tetragonal Mg₄PdZn₃ (No. 123) was studied in DFT-r2SCAN, where its width of hyperbolic range equals 0.00 eV and its mean interband ε2 from 800 to 2500 nm equals 67. Within r²SCAN+rVV10, CmHBr2 (P63/mmc) (at 600 K) is found to have a cubic forces at classical thermal displacements percent of harmonic of 25, a four phonon percent of heat carrying phonons scattering of 11 and a tunnelling percent of conductivity of 2. orthorhombic Y₂MgSiO₆ (No. 36) was studied in r²SCAN+U, where its net moment equals 0.00 μB per atom. tetragonal La₂Cu₄ZnGa₃ (No. 115) was studied in DFT-r2SCAN, where its field gradient Vzz (La) equals 5.65 ×10²¹ V/m², its field gradient's asymmetry (La) equals 0.50, its quadrupole coupling size (La) equals 28.1 MHz, its highest NQR line (La) equals 5.87 MHz, its field gradient Vzz (Zn) equals 2.21 ×10²¹ V/m² and its field gradient's asymmetry (Zn) equals 0.00. Within DFT-HSE06, monoclinic Li₃BiMnO₆ (No. 5) is found to have a calculated band gap of 3.58 eV. Within DFT-r2SCAN, rhombohedral MgNiSn₂O₆ (No. 146) (spins alternating (10-10) planes) is found to have a density of 6.180 g/cm³ and a mean distance to the nearest neighbour of 2.037 Å. A N substitutional on Te in orthorhombic KNaTe (No. 62) (in the growth that favours it most) was studied in r²SCAN+rVV10 with HSE06 band edges, where its formation energy with Fermi level at valence band top (charge +3) equals 2.42 eV, its formation energy with Fermi level at valence band top (charge +2) equals 1.42 eV, its formation energy with Fermi level at valence band top (charge 0) equals 2.84 eV and its formation energy with Fermi level at valence band top (charge -1) equals 5.00 eV. rhombohedral InAl₄As₄Sb (No. 160) was studied in DFT-PBEsol, where its mean electron mass equals 0.08 electron masses. Within optPBE-vdW, a tetragonal V₈Ir(1 1 0) slab (No. 139) (18.8 Å film) is found to have a work function of 4.88 eV. Within r²SCAN+rVV10, rhombohedral LiSr₂InI₆ (No. 146) is found to have a nearest neighbours (Li–I) of 3.00 Å, a nearest neighbours (Sr–I) of 3.25 Å and a nearest neighbours (In–I) of 3.31 Å. A Li substitutional on Zn in orthorhombic Cd₂ZnS₃ (No. 44) was studied in r²SCAN with HSE06 band edges, where its transition level above valence band (+1/0) equals 0.20 eV, its transition level below conduction band (+1/0) equals 2.16 eV, its transition level above valence band (0/-1) equals 0.26 eV and its transition level below conduction band (0/-1) equals 2.11 eV. monoclinic SrCd(SeO₃)₂ (No. 14) was studied in DFT-r2SCAN, where its electron mass (at 18° from [10−1]) equals 1.9 m_e, its electron mass (at 28° from [101]) equals 3.2 m_e and its electron mass (along b) equals 3.3 m_e.